Simulation summary

Hf4PdPt3 in No. 6 by r²SCAN -> dNN(Hf–Pt) 2.73 Å, dNN(Hf–Pd) 2.76 Å
tetragonal iron telluride by vdW-DF-cx -> Fe spin moment 2.09 μ_B [experiment: ordered moment = 2 μB (for Fe)]